First-principles data

orthorhombic TaCrMn (Imma, No. 74), (011) face, outermost layer Cr2Mn, subsurface Ta / r²SCAN / electron work function 4.32 eV
HfZrTaS6, sheet, +1.2% biaxial strain in its plane / GGA-PBEsol (remark: doubtful) / electron work function 5.29 eV